CeSn<sub>3</sub> (Pm-3m) / DFT-r2SCAN / Ce spin magnetic moment m<sub>s</sub> 0.94 Bohr magnetons